Task: estimate the PET-OMat-S+D3(BJ) (machine-learned potential) result for AuCl4K5 (C2/m).
Answer: unit-cell volume (20 atoms) 637.2 Å³

Task: estimate the PBEsol result for In8S4SeTe3 (Cmm2).
Answer: unit-cell volume 866.5 Å³ and number of formula units Z 2

Q: What does r2SCAN give for N2NbTa (Pmm2)?
A: The unit-cell volume is 86.73 Å³ and the number of formula units Z is 2.

Task: estimate the PBEsol result for ordered Hf0.5Ti0.5V2 (F-43m).
Answer: unit-cell volume 361.1 Å³ and number of atoms in the cell 24